DFT results

DFT (PBEsol) run on InCuOTe in No. 25 finished: unit cell volume (4 atoms) = 81.59 Å³
r2SCAN+rVV10 run on Ag2CrV3S8 in No. 160 finished: unit cell volume (hexagonal axes, Z = 3) = 772.4 Å³
DFT (PBE) run on cubic perovskite BaTiO3 finished: unit cell volume (5 atoms) = 65.69 Å³
DFT (PBE) run on Ta2O5 in Cmmm finished: unit cell volume (14 atoms) = 196.2 Å³